orthorhombic Ti2Pb (space group Cmcm, no. 63) by rev-vdW-DF2 -> density of states within about 0.4 eV of the Fermi level 1.176 states/eV per atom
cubic Hf2Ru6C (space group Fm-3m, no. 225), point defect Vac_Hf⁰, 36-atom cell by PBEsol -> density of states within about 0.4 eV of the Fermi level 1.074 states/eV per atom
CsCl-type nickel monoaluminide, point defect Ag_Ni, 1 in 16 by r2SCAN -> density of states within about 0.4 eV of the Fermi level 0.412 states/eV per atom
tetragonal Cr2MoCu12 (space group I4/m, no. 87) by PBEsol+SOC -> density of states within about 0.4 eV of the Fermi level 0.588 states/eV per atom, largest spin moment on one atom 3.075 μB, largest orbital moment on one atom, in size 0.032 μB
cubic ordered NbVRuAl0.75Ga0.25 (space group P-43m, no. 215), on the lattice of Nb4Mn4Ru4Al3Ga by optB88-vdW -> density of states within about 0.4 eV of the Fermi level 0.576 states/eV per atom, spin polarisation near the Fermi level 3.50 %, largest spin moment on one atom 2.028 μB
ScGa2 (space group P6/mmm) by TM -> density of states within about 0.4 eV of the Fermi level 0.391 states/eV per atom
Rh3Cu (space group I4/mmm), Ni substituting for Cu, 1 in 8 by r2SCAN -> density of states within about 0.4 eV of the Fermi level 1.198 states/eV per atom
Sr2Pd4CuSi3 (space group P-4m2), neutral Sr vacancy, 30-atom cell by r2SCAN -> density of states within about 0.4 eV of the Fermi level 0.476 states/eV per atom
monoclinic V4NiPd (space group P2/m, no. 10) by vdW-DF-cx -> density of states within about 0.4 eV of the Fermi level 1.052 states/eV per atom
cubic Ti4Co7Ge6 (space group Im-3m, no. 229), point defect Sc_Ti, 1 in 8 by HSE12s -> density of states within about 0.4 eV of the Fermi level 0.631 states/eV per atom
Ni2In3 (space group P-3m1) by optPBE-vdW -> density of states within about 0.4 eV of the Fermi level 0.372 states/eV per atom
hexagonal Mn5Ni (space group P-62m, no. 189), point defect Al_Ni, 16.7% Al by PBEsol -> density of states within about 0.4 eV of the Fermi level 1.218 states/eV per atom
Hf2Au8Zn (space group Immm) by PBEsol -> density of states within about 0.4 eV of the Fermi level 0.309 states/eV per atom
orthorhombic LaYRu2Zn (space group Imm2, no. 44), point defect Vac_Y⁰, 30-atom cell by r²SCAN+SOC -> density of states within about 0.4 eV of the Fermi level 0.621 states/eV per atom
tetragonal TiMoAl4 (space group I-4m2, no. 119), point defect Vac_Mo⁰, 48-atom cell by HSE06 -> density of states within about 0.4 eV of the Fermi level 0.393 states/eV per atom
orthorhombic Y2In3 (space group Fdd2, no. 43) by N12 -> density of states within about 0.4 eV of the Fermi level 0.722 states/eV per atom
tetragonal BaZn2GaP (space group I4mm, no. 107), point defect Ga_Zn⁰, 25-atom cell by OFR2 -> density of states within about 0.4 eV of the Fermi level 0.203 states/eV per atom
rhombohedral In2B5P3As4 (space group R3m, no. 160) by PBEsol -> density of states within about 0.4 eV of the Fermi level 0.218 states/eV per atom
tetragonal SrScAg2 (space group P4/mmm, no. 123), point defect Au_Ag, 1 in 16 by r²SCAN+SOC -> density of states within about 0.4 eV of the Fermi level 0.754 states/eV per atom
orthorhombic Ta4IrPt3Al4 (space group Amm2, no. 38), at 10 GPa by TASK -> density of states within about 0.4 eV of the Fermi level 0.470 states/eV per atom
triclinic ZrNb5C5 (space group P-1, no. 2), point defect Hf_Nb (site 2 of 3), 1 in 15 by HSE06 -> density of states within about 0.4 eV of the Fermi level 0.289 states/eV per atom
hexagonal ordered Hf0.5Zr0.5CuGa (space group P-6m2, no. 187), +0.5% uniaxial strain along [0001] by PBEsol -> density of states within about 0.4 eV of the Fermi level 0.667 states/eV per atom, energy relative to the unstrained cell 0.082 meV/atom, uniaxial stress, positive in tension 0.413 GPa
InSbTe4 (space group P-1) by BEEF-vdW -> density of states within about 0.4 eV of the Fermi level 0.578 states/eV per atom
orthorhombic YPd6Zn5 (space group Cmmm, no. 65) by HSE06 -> density of states within about 0.4 eV of the Fermi level 0.239 states/eV per atom
La4ZnCd2HgSi4 (space group C2) by r²SCAN-L -> density of states within about 0.4 eV of the Fermi level 0.585 states/eV per atom
Nb2S3 (space group P21/m) by r²SCAN+D3(BJ) (remark: doubtful: the cell's symmetry or starting geometry may have kept it from a lower structure) -> density of states within about 0.4 eV of the Fermi level 0.459 states/eV per atom
tetragonal HfAgZn (space group I4mm, no. 107) by PBEsol -> density of states within about 0.4 eV of the Fermi level 0.739 states/eV per atom
orthorhombic VNiPd (space group Pmmn, no. 59), on the lattice of NbNiPd by PBEsol -> density of states within about 0.4 eV of the Fermi level 1.031 states/eV per atom
cubic MnCo3Se4 (space group P-43m, no. 215) by optPBE-vdW -> density of states within about 0.4 eV of the Fermi level 0.953 states/eV per atom, spin polarisation near the Fermi level -1.78 %, largest spin moment on one atom 1.634 μB
B2 CoAl (space group Pm-3m), As substituting for Al, 12.5% As by PBEsol -> density of states within about 0.4 eV of the Fermi level 0.520 states/eV per atom, spin polarisation near the Fermi level 27.53 %, net spin moment of the cell 2.947 μB, largest spin moment on one atom 0.406 μB
L12 NbRu3 (space group Pm-3m, no. 221), point defect La_Nb, 1 in 8 by r2SCAN -> density of states within about 0.4 eV of the Fermi level 1.089 states/eV per atom
monoclinic Cu2HgSnS2TeSe (space group Cm, no. 8) by r2SCAN -> density of states within about 0.4 eV of the Fermi level 0.123 states/eV per atom, highest zone-centre vibration of the computed cell 300.0 cm⁻¹, energy of mixing from Cu2HgSnS2Se2 and Cu2HgSnS2Te2 in the Fmm2 structure 1.487 meV/atom